Ti3Se4 (space group #176), Mo at the Ti position (Mo_{Ti}), 1 out of 12; HSE06 (remark: doubtful: the average over energy may be far from the value at the Fermi level itself, and can even change the other way); N(E) within ~0.4 eV of EF 0.385 states/eV per atom
AgZn2AlSe3S (space group Cm); r2SCAN+rVV10; mass per unit volume 4.94 g/cm^3; signed distance to the hull of all other phases (positive above) 21 meV/atom; E_coh per atom 3.48 eV per atom
orthorhombic palladium diselenide (001) covered by bcc chromium(100); r2SCAN+rVV10 (remark: this method failed a lab check: work of separation); W_sep 1.91 J m⁻²
IrTb6Br10 (space group #2), (001) surface, Br termination above Br and Br; r2SCAN+rVV10; mean in-plane tensile surface stress 0.1 N/m
Mn3Si (space group Pm-3m), (111) surface; r2SCAN; electron work function 4.41 eV
Zn2SnSiP4 (space group I-4), Si vacancy; r2SCAN with HSE06 band edges (remark: further charges may be stable); no-phonon line energy for electron trapping by the defect in charge state +1 1.52 eV; structural relaxation energy after a defect of charge +1 captures an electron 0.23 eV; mean energy of the phonons coupled to electron capture by a center of charge +1 27 meV; lower limit of the Huang-Rhys parameter for electron capture at q = +1 8.3; classical energy barrier to non-radiative electron capture by the defect in charge state +1 1.84 eV; peak emission energy Eem for electron capture at charge +1 (if radiative) 1.29 eV
MoF5 (space group #12); r2SCAN+U+rVV10; electron occupation of the 4d subshell per molybdenum atom 3.1; centre of gravity of the occupied Mo 4d states with respect to the top of the valence band -5.37 eV; electron occupation of the 2p subshell per fluorine atom 5.4; centre of gravity of the occupied F 2p states with respect to the top of the valence band -4.41 eV
UMn2Na2Se6 (space group #12); r2SCAN+rVV10; principal component of the electric field gradient at the sodium site -0.36 ×10²¹ V/m²; η of the EFG at Na 0.46; Na NQCC (absolute value) 0.901 MHz; highest pure quadrupole resonance frequency of sodium 0.466 MHz; principal component of the electric field gradient at the manganese site 0.97 ×10²¹ V/m²; η of the EFG at Mn 0.21
4H-SiC, P–N complex (P_{Si}–N_{i}); HSE06 (remark: N_i can rearrange into a lower defect); binding energy Eb (positive means attraction) for P_{Si}^+1 + N_{i}^+1 -> (P_{Si}–N_{i})^+2 -0.25 eV; binding energy Eb (positive means attraction) for P_{Si}^+1 + N_{i}^0 -> (P_{Si}–N_{i})^+1 0.50 eV; binding energy Eb (positive means attraction) for P_{Si}^+1 + N_{i}^-1 -> (P_{Si}–N_{i})^0 1.03 eV
C10H8N4 (space group P-1); HSE06; theoretical bandgap 3.09 eV
C14H11DyN2O11 (space group P-1); r2SCAN+rVV10; 11 component of the elastic stiffness tensor in Voigt notation 118 GPa; 12 component of the elastic stiffness tensor in Voigt notation 17.1 GPa; 13 component of the elastic stiffness tensor in Voigt notation 25.2 GPa; 22 component of the elastic stiffness tensor in Voigt notation 46.8 GPa; 23 component of the elastic stiffness tensor in Voigt notation 16.0 GPa; 33 component of the elastic stiffness tensor in Voigt notation 36.4 GPa
tungstenite (WS2) (space group #194), +1.2% [0001]/[11-20] shear strain; HSE06+D3(BJ); theoretical smallest direct gap 2.246 eV; vs experimental value: unstrained WS2 (P63/mmc): smallest direct gap = 1.98 eV (300 K, A exciton transition energy, exciton binding not added)
TiNi2Si (space group #63); HSE06; theoretical bandgap 0.00 eV
UCs2Cl4F2 (space group #2); r2SCAN+U shifted to the HSE06 gap; photon energy at which the direct absorption coefficient reaches 1 μm⁻¹ 5.43 eV; theoretical absorption onset energy minus bandgap 1.80 eV; photon energy at which the direct absorption coefficient reaches 10 μm⁻¹ 5.73 eV; linear absorption coefficient (direct transitions, 589 nm) 0.00 per μm; photovoltaic efficiency limit of a 0.5 μm film from direct optical transitions 0.0 %
C7H5ClN2O3 (space group #14); r2SCAN+rVV10; electron occupation of the 2p subshell per nitrogen atom 3.0; centre of gravity of the occupied N 2p states with respect to the top of the valence band -5.79 eV; electron occupation of the 3p subshell per chlorine atom 5.0; centre of gravity of the occupied Cl 3p states with respect to the top of the valence band -2.70 eV
Xe (space group #225); TASK; theoretical smallest direct gap 10.04 eV; vs experimental value: Xe (fcc, Fm-3m): band gap = 9.3 eV